Calculated properties

Task: estimate the DFT (r2SCAN) result for Ta2Nb2Ru (I4/mmm, tetragonal).
Answer: volume 17.0 Å³ per atom